First-principles data

With r2SCAN+rVV10, we obtain for AgAl3As2Te2 in P-4m2 (at T = 600 K) a lattice component of thermal conductivity (κl) of 1.3 W/m·K, a κL (isotopically pure) of 1.3 W/m·K, a κL at 100 nm grain size of 1.1 W/m·K, a lattice thermal diffusivity αL of 0.84 mm²/s, a volumetric heat capacity at constant volume of 1.54 MJ/(m³ K) and an anharmonic phonon line width in % of frequency (heat-capacity-weighted average) of 4.6.

Calculations on KAm(NH2)4 in C2/c with DFT (r2SCAN) yield a magnitude of the Am spin magnetic moment with spin-orbit coupling of 5.35 μ_B and a total spin moment M_spin with spin–orbit coupling (SOC) of 5.85 μB per formula unit.

With DFT (r2SCAN), we obtain for Li2Pt2Zn3Al in P-4m2 a V/N of 13.8 Å^3/atom.

With DFT-PBEsol, we obtain for BeCu2SiTe4 in I-4 a theoretical lowest direct band-gap energy E_dir of 0.786 eV.

With r2SCAN with HSE06 band edges, we obtain for interstitial Rh in O3-NaRhO2 in R-3m an ε(+2/+1) − Ev of 0.70 eV, an Ec − ε(+2/+1) of 2.51 eV, an ε(+1/0) − Ev of 1.85 eV, an Ec − ε(+1/0) of 1.37 eV, an ε(0/−1) − Ev of 2.43 eV and an Ec − ε(0/−1) of 0.79 eV.

Calculations on W3FeB4 in Pmm2 with DFT (r2SCAN) yield a modulus of rigidity (G) of 199 GPa, an elastic modulus of 495 GPa, a Poisson coefficient of 0.24, a calculated density of 13.6 g/cc, a bulk modulus B of 322 GPa and a universal elastic anisotropy index of 0.11.

Calculations on a neutral vacant rhodium site (5-fold site) in La2Rh3AlSi4 in P-4m2 (30 atoms/cell) with DFT (r2SCAN) yield a density of states within about 0.4 eV of the Fermi energy of 0.464 states/eV per atom.

With r2SCAN+rVV10, we obtain for Pnma LaLuO3(111) with an I41/amd Mo2N(101) overlayer a shortest interfacial contact distance of 1.97 Å.

Calculations on Ru4AuAl5(110) surface in P4/mmm (4.3 Å thick film) with DFT-PBEsol yield a density of states within about 0.2 eV of the Fermi energy of 1.242 states/eV per atom.

Calculations on Hg2Mo2O7 in P-1 (at T = 600 K) with DFT (r2SCAN) yield a lattice component of thermal conductivity (κl) of 1.4 W/m·K, a κL (isotopically pure) of 1.4 W/m·K, a κL at 100 nm grain size of 1.3 W/m·K, a lattice thermal diffusivity αL of 0.54 mm²/s, a volumetric heat capacity at constant volume of 2.52 MJ/(m³ K) and an anharmonic phonon line width in % of frequency (heat-capacity-weighted average) of 7.1.

Calculations on Be6SiC4 in R3m with hybrid DFT (HSE06) yield a theoretical direct band gap of 2.67 eV.

Calculations on OsOCl4 in I4/m with r2SCAN+rVV10 yield a ΔEf of -0.73 eV/atom.

With PET-OMat-S+D3(BJ) (machine-learned potential), we obtain for Bi3SbSe2Te4 in R3m (-0.75% uniaxial strain along [1-100]) a min. optical phonon freq. at Γ (imag. as negative) of 19.29 cm-1.

Calculations on Ca2AuSn in P4/mmm with DFT (r2SCAN) yield an unscreened Drude ħω_p of 5.73 eV, a minimum unscreened ħω_p over polarizations of 3.49 eV, a lowest plasmon frequency of 11.81 eV, a plasmonic FOM (−Re ε/Im ε) at 633 nm of 0.46, an αs (opaque sample) of 33 % and a visible light transmission (VLT) through a 10 nm film of 37 %.

Calculations on C12H16N2O4 in P21/c with r2SCAN+rVV10 yield an E_above_hull of 152 meV/atom, a cohesive energy of 4.77 eV/atom and a calculated density of 1.50 g/cc.

Calculations on Lu2CrH6 in Fm-3m with r2SCAN shifted to the HSE06 gap yield a direct optical absorption coefficient α at λ = 589 nm of 12 per μm and an ideal solar cell efficiency η (thickness L = 0.5 μm, direct absorption) of 28.3 %.